DFT-r2SCAN gives tetragonal ordered MgSn0.5Si0.5P2 in I-4 (at 600 K) a frequency below which heat is carried (50%) of 51 cm-1 and a frequency below which heat is carried (90%) of 155 cm-1. DFT-r2SCAN gives orthorhombic CoGeMn (at 600 K) a frequency below which heat is carried (50%) of 67 cm-1 and a frequency below which heat is carried (90%) of 196 cm-1. DFT-r2SCAN predicts that cubic OS3Zn4 in P-43m (at 300 K) has a frequency below which heat is carried (50%) of 48 cm-1 and a frequency below which heat is carried (90%) of 95 cm-1. DFT-r2SCAN predicts that rhombohedral CaMnSe2 in R-3m (at 600 K) has a frequency below which heat is carried (50%) of 72 cm-1 and a frequency below which heat is carried (90%) of 147 cm-1. r2SCAN+U gives orthorhombic Fe2MgO5 in Cmcm (at 300 K) a frequency below which heat is carried (50%) of 80 cm-1 and a frequency below which heat is carried (90%) of 237 cm-1. r2SCAN+rVV10 predicts that AuIn5Te8 in C2 (at 300 K) has a frequency below which heat is carried (50%) of 19 cm-1 and a frequency below which heat is carried (90%) of 53 cm-1. DFT-r2SCAN predicts that monoclinic CaF8La2 in C2/m (at 300 K) has a frequency below which heat is carried (50%) of 56 cm-1 and a frequency below which heat is carried (90%) of 186 cm-1. r2SCAN+rVV10 predicts that orthorhombic tristrontium diarsenide (Sr3As2) in Pnma (at 600 K) has a frequency below which heat is carried (50%) of 42 cm-1 and a frequency below which heat is carried (90%) of 115 cm-1. DFT-r2SCAN predicts that Li3AsO4 in Pmn21 (at 300 K) has a frequency below which heat is carried (50%) of 84 cm-1 and a frequency below which heat is carried (90%) of 231 cm-1. DFT-r2SCAN gives hexagonal AlCOSc in P6_3mc (at 300 K) a frequency below which heat is carried (50%) of 134 cm-1 and a frequency below which heat is carried (90%) of 298 cm-1. r2SCAN+rVV10 gives monoclinic Ge2S2Te in Cc (at 300 K) a frequency below which heat is carried (50%) of 22 cm-1 and a frequency below which heat is carried (90%) of 101 cm-1. DFT-r2SCAN predicts that rhombohedral calcium nitride bromide (Ca2NBr) in R-3m (at 600 K) has a frequency below which heat is carried (50%) of 84 cm-1 and a frequency below which heat is carried (90%) of 235 cm-1. DFT-r2SCAN predicts that tetragonal H4K2Pd in I4/mmm (at 300 K) has a frequency below which heat is carried (50%) of 52 cm-1 and a frequency below which heat is carried (90%) of 105 cm-1. DFT-r2SCAN predicts that Cu2FeGeSe4 in I-42m (at 300 K) has a frequency below which heat is carried (50%) of 33 cm-1 and a frequency below which heat is carried (90%) of 80 cm-1. r2SCAN+U gives orthorhombic MoO5Y2 in Pnma (at 600 K) a frequency below which heat is carried (50%) of 82 cm-1 and a frequency below which heat is carried (90%) of 205 cm-1. r2SCAN+rVV10 predicts that vacancy-ordered double perovskite caesium zirconium chloride (at 300 K) has a frequency below which heat is carried (50%) of 26 cm-1 and a frequency below which heat is carried (90%) of 76 cm-1. r2SCAN+rVV10 predicts that monoclinic GeNiSe3 in C2/m (at 300 K) has a frequency below which heat is carried (50%) of 61 cm-1 and a frequency below which heat is carried (90%) of 118 cm-1. DFT-r2SCAN gives Zn4O3S in I-42m (at 300 K) a frequency below which heat is carried (50%) of 56 cm-1 and a frequency below which heat is carried (90%) of 138 cm-1. DFT-r2SCAN predicts that triclinic CuO7P2Zn in P-1 (at 600 K) has a frequency below which heat is carried (50%) of 60 cm-1 and a frequency below which heat is carried (90%) of 242 cm-1. DFT-r2SCAN predicts that cubic CoMnSnTi in F-43m (at 300 K) has a frequency below which heat is carried (50%) of 53 cm-1 and a frequency below which heat is carried (90%) of 146 cm-1. r2SCAN+rVV10 gives monoclinic MnSe4Zr in C2/m (at 300 K) a frequency below which heat is carried (50%) of 42 cm-1 and a frequency below which heat is carried (90%) of 102 cm-1. r2SCAN+U gives CuZnCoF6 in C2/c (at 300 K) a frequency below which heat is carried (50%) of 63 cm-1 and a frequency below which heat is carried (90%) of 185 cm-1. r2SCAN+rVV10 predicts that triclinic Au2BaSSe3Sn in P1 (at 300 K) has a frequency below which heat is carried (50%) of 24 cm-1 and a frequency below which heat is carried (90%) of 65 cm-1. DFT-r2SCAN predicts that NaGaSi2O6 in C2/c (at 600 K) has a frequency below which heat is carried (50%) of 87 cm-1 and a frequency below which heat is carried (90%) of 462 cm-1.